First-principles data

With PBEsol, we obtain for hexagonal Y3AgAl3Si2 [No. 189] a cell volume V (9 atoms) of 174.6 Å³.
With r2SCAN+U, we obtain for tetragonal TlCuO [No. 88] a cell volume of 920.6 Å³, a number of formula units Z of 16 and a volume per atom of 19.18 Å³.
With r2SCAN+rVV10, we obtain for monoclinic Na2AgRe3O12 [No. 15] a unit-cell volume of 961.9 Å³, a number of formula units Z of 4 and a volume per atom of 13.36 Å³.
With r2SCAN, we obtain for tetragonal Mg2Au2Ag [No. 127] a unit-cell volume of 184.1 Å³ and a number of formula units Z of 2.
Calculations on monoclinic Na4ZrCO6 [No. 5] with LDA yield a conventional cell volume of 321.3 Å³ and a number of formula units Z of 2.
Calculations on trigonal Mg6Sn2O [No. 164] with SevenNet-l3i5 (machine-learned potential) yield a unit-cell volume of 170.9 Å³, a number of atoms in the cell of 9 and a volume per atom of 18.99 Å³.
With HSE06, we obtain for MgAgAs-type ScAuSn a volume of the conventional unit cell of 269.7 Å³, a number of atoms in the cell of 12 and a volume per atom of 22.47 Å³.
With r2SCAN+D4, we obtain for trigonal Te [No. 152] a unit cell volume (3 atoms) of 104.7 Å³.
Calculations on KGaSnSe4 [I222] with B3LYP yield a volume of the unit cell (Z = 2) of 500.9 Å³.
Calculations on WNbO4 [P-421m] with PBE yield a unit-cell volume of 140.8 Å³ and a number of formula units Z of 2.
With r2SCAN, we obtain for tetragonal Rh2TiSn [No. 139] a unit cell volume (Z = 2) of 124.2 Å³ and a volume per atom of 15.53 Å³.
With PET-OMat-S+D3(BJ) (machine-learned potential), we obtain for Al2S3 [P-3m1] a unit-cell volume (5 atoms) of 90.28 Å³.